When RhZnSi<sub>2</sub> (P4/nmm) (ε_[010] = +4.5%, uniaxial) is calculated with HSE06 hybrid DFT (remark: doubtful), the strain-induced change in total energy is 2.816 meV per atom.